First-principles data

Formula & Symmetry & Case & Theory & Remark & Result \\
\hline
Al2SbO6 & No. 136 & - & DFT (r2SCAN) & - & compression modulus 220 GPa \\
Ag2Al2TeSe3 & No. 5 & - & DFT (r2SCAN) & - & static relative permittivity 8.8 \\
Ge7C & No. 38 & (001) biaxial strain, ε = +1.6% & SOGGA & - & V/N 19.9 Å^3/atom \\
VZr2NbO8 & No. 35 & - & optB88-vdW & doubtful: it includes the strain energy of another functional's geometry & formation energy per atom -3.24 eV per atom \\
La3SbSe2 & No. 71 & - & r2SCAN+rVV10 & - & single-crystal elastic constant C44 20.2 GPa; single-crystal elastic constant C55 75.6 GPa; single-crystal elastic constant C66 21.4 GPa \\
Cmcm HfGe2(010) on Fm-3m Cu(111), fit 3 & - & - & r2SCAN+rVV10 & - & work of separation 2.95 J/m²; minimum interfacial distance 2.50 Å; contact potential difference -1.05 eV \\
LiCuCO3 & No. 14 & native Cu interstitial (Cu_{i}) & r2SCAN with HSE06 band edges & further charges may be stable & 0–0 transition energy for electron capture starting from charge state 0 2.14 eV; relaxation energy E_rel (electron capture, initial charge 0) 0.71 eV; average phonon energy for electron capture in charge state 0 80 meV; classical barrier for electron capture by multiphonon emission at a center of charge 0 0.71 eV; photoluminescence peak energy for radiative recombination of a conduction-band electron with the defect in charge state 0 1.43 eV; luminescence band width at room temperature for capture of an electron by the defect with charge 0 0.59 eV \\
Na2TiAs2 & No. 72 & - & r2SCAN+rVV10 & - & total magnetic moment per atom 0.00 Bohr magnetons per atom \\
Na2C3O2 & C2/c & - & DFT (r2SCAN) & - & hull distance 327 meV/atom; cohesive energy (E_coh) 5.15 eV per atom; density ρ 2.03 g/cm3 \\
orthorhombic Bi2SiO5 & No. 36 & substitutional P impurity at the Si site (PSi) & DD-RSH-CAM & - & (+/−) thermodynamic transition level above the valence band edge 4.75 eV; (+/−) thermodynamic transition level below the conduction band edge 0.17 eV \\
Magnéli phase V7O13 & - & - & r2SCAN+U & - & d ln μ/d ln V of the magnetic moment μ 0.37; bulk modulus 207 GPa \\
AgAsS & No. 62 & - & r2SCAN+rVV10 & - & formation energy per atom -0.10 eV per atom \\